Compound; Symmetry; measured; Functional; Remark; Result
amorphous Zr76Al24 oxide; -; -; r2SCAN+rVV10; a learned potential made the glass; "density 5.037 g/cc; elastic modulus 133.440 GPa; mean number of nearest neighbours around a cation 6.083; average bond length 2.077 Å; energy of formation -3.556 eV/atom"
magnesium hafnium oxide Mg₂Hf₅O₁₂; No. 2; -; r2SCAN; -; "density 8.58 g/cc; decomposition energy ΔE_d (compound minus competing phases) 42 meV per atom; cohesive energy 7.23 eV/atom"
mercury tungsten iodide HgWI₆; No. 2; -; r2SCAN+rVV10; -; "density 6.54 g/cc; decomposition energy ΔE_d (compound minus competing phases) 36 meV per atom; cohesive energy 2.41 eV/atom"
Y-Pd compound Y₃Pd₂; No. 148; -; LDA; -; "density 6.98 g/cc; decomposition energy ΔE_d (compound minus competing phases) 15 meV per atom; density of states at the Fermi energy 1.03 per eV per atom"
Ge2SeS; P-1; -; r2SCAN+rVV10; -; "density 4.74 g/cc; decomposition energy ΔE_d (compound minus competing phases) 30 meV per atom; cohesive energy 3.72 eV/atom"
lithium chromate; No. 31; Li2CrO4 (phenacite structure, R-3): density = 2.426 g/cm³; r2SCAN; -; "density 2.46 g/cc; decomposition energy ΔE_d (compound minus competing phases) 20 meV per atom; cohesive energy 4.69 eV/atom"
Ba-Ni-Cu compound BaNiCu₄; No. 187; -; r2SCAN; -; "density 7.74 g/cc; decomposition energy ΔE_d (compound minus competing phases) 67 meV per atom; cohesive energy 3.66 eV/atom; density of states at the Fermi energy 0.40 per eV per atom"
Mg-Zr-Ag compound Mg₄ZrAg; No. 123; -; r2SCAN; -; "density 3.952 g/cc; mean distance to the closest neighbouring atom 2.971 Å; lattice parameter along the a axis 3.280 Å; unit-cell parameter c 11.57 Å; average nearest-neighbor distance at the 12-coordinate Zr site 3.180 Å"
calcium bismuth vanadium oxide Ca₂BiVO₆; No. 36; -; r2SCAN; -; "density 4.93 g/cc; decomposition energy ΔE_d (compound minus competing phases) -41 meV per atom; cohesive energy 5.50 eV/atom"
hafnium molybdenum carbide Hf₁₅MoC₁₆; No. 166; -; r2SCAN; -; "density 12.48 g/cc; decomposition energy ΔE_d (compound minus competing phases) 18 meV per atom; cohesive energy 7.98 eV/atom; density of states at the Fermi energy 0.13 per eV per atom"
lead tin tungsten telluride Pb₈Sn₇WTe₁₆; No. 8; -; r2SCAN+rVV10; -; "density 7.50 g/cc; decomposition energy ΔE_d (compound minus competing phases) 108 meV per atom; cohesive energy 3.31 eV/atom; density of states at the Fermi energy 0.16 per eV per atom"
a-Co–Fe–B (75 at.% Co, 10 at.% Fe and 15 at.% B); -; -; r2SCAN; a learned potential made the glass; density 8.36 g/cc
Ca₄SiN; No. 63; -; r2SCAN+rVV10; elastically unstable; density 2.25 g/cc
melt-quenched amorphous Ge–As–S (24 at.% Ge, 18 at.% As and 58 at.% S); -; -; a learned potential; -; "density 2.927 g/cc; total atomic number density 35.60 atoms/nm³; average coordination 2.66"
Zr₉C₆As₄; No. 164; -; r2SCAN; -; "density 6.65 g/cc; decomposition energy ΔE_d (compound minus competing phases) 91 meV per atom; cohesive energy 6.70 eV/atom; density of states at the Fermi energy 0.36 per eV per atom"
yttrium aluminum boride YAlB₄; No. 55; -; r2SCAN; -; "density 4.32 g/cc; decomposition energy ΔE_d (compound minus competing phases) 13 meV per atom; cohesive energy 5.95 eV/atom; density of states at the Fermi energy 0.12 per eV per atom"